Simulation summary

Ag5MnBr12 (space group C2/m) was studied in r2SCAN+rVV10, where its electronic density of states at the Fermi level N(EF) equals 0.62 per eV per atom.
CaY3Ru (space group P2_1/m) was studied in r²SCAN, where its electronic density of states at the Fermi level N(EF) equals 1.01 per eV per atom.
Sc3MgIr8 (space group P3m1) was studied in r²SCAN, where its electronic density of states at the Fermi level N(EF) equals 0.42 per eV per atom.
YCo9Si2 (space group I4_1/amd) was studied in r²SCAN, where its electronic density of states at the Fermi level N(EF) equals 0.70 per eV per atom.
Within r²SCAN, Cr3P2 (space group Pnma) is found to have an electronic density of states at the Fermi level N(EF) of 0.29 per eV per atom.
Ba3IrIn3 (space group C2/m) was studied in r²SCAN, where its electronic density of states at the Fermi level N(EF) equals 0.61 per eV per atom.
Au6Zn6Ga (space group P6/mmm) was studied in r²SCAN, where its electronic density of states at the Fermi level N(EF) equals 0.25 per eV per atom.
LaZrS3 (space group Pnma) was studied in r²SCAN, where its electronic density of states at the Fermi level N(EF) equals 0.30 per eV per atom.
Within r2SCAN+rVV10, La6Mg2ON (space group Fm-3m) is found to have an electronic density of states at the Fermi level N(EF) of 0.78 per eV per atom.
NbIn2 (space group P4/mmm) was studied in r²SCAN, where its electronic density of states at the Fermi level N(EF) equals 0.33 per eV per atom.
Zr18Co5Sn4 (space group Pm) was studied in r²SCAN, where its electronic density of states at the Fermi level N(EF) equals 0.97 per eV per atom.
Within r²SCAN, V2CrPt8 (space group C2/m) is found to have an electronic density of states at the Fermi level N(EF) of 0.83 per eV per atom.
Within r²SCAN, LaCo2Ga2B (space group P4/mmm) is found to have an electronic density of states at the Fermi level N(EF) of 0.39 per eV per atom.
PdSbO4 (space group Pnc2) was studied in r²SCAN, where its electronic density of states at the Fermi level N(EF) equals 0.23 per eV per atom.
HfTaGa (space group Ima2) was studied in r²SCAN, where its electronic density of states at the Fermi level N(EF) equals 0.35 per eV per atom.
La8AuIn2 (space group C2/m) was studied in r²SCAN, where its electronic density of states at the Fermi level N(EF) equals 0.81 per eV per atom.
β-V2N (space group P-31m) was studied in r²SCAN, where its electronic density of states at the Fermi level N(EF) equals 0.51 per eV per atom.
AcPdSi3 (space group I4mm) was studied in r²SCAN, where its electronic density of states at the Fermi level N(EF) equals 0.23 per eV per atom.
Within r²SCAN, Tb2Ir3Ge5 (space group Ibam) is found to have an electronic density of states at the Fermi level N(EF) of 0.34 per eV per atom.
La2Pd6GeB (space group R-3m) was studied in r²SCAN, where its electronic density of states at the Fermi level N(EF) equals 0.68 per eV per atom.
Cr2IrAl2B2 (space group Cmmm) was studied in r²SCAN, where its electronic density of states at the Fermi level N(EF) equals 0.27 per eV per atom.
Within r²SCAN, CaMg4Ga (space group Pmma) is found to have an electronic density of states at the Fermi level N(EF) of 0.35 per eV per atom.
Within r²SCAN, Ba2Pt3AgSi4 (space group P-4m2) is found to have an electronic density of states at the Fermi level N(EF) of 0.49 per eV per atom.
Pd3Zn (space group I4/mmm) was studied in r²SCAN, where its electronic density of states at the Fermi level N(EF) equals 0.93 per eV per atom.